Computed values

formula; space group; case; method; average strain perpendicular to the loading direction [%]
Sn6Si3Ge; R3m; +0.5% uniaxial strain along [11-20]; DFT-r2SCAN; -0.147
cadmoselite (cadmium selenide); -; under uniaxial strain of -0.75% in the [112̄0] direction; DFT-r2SCAN; 0.267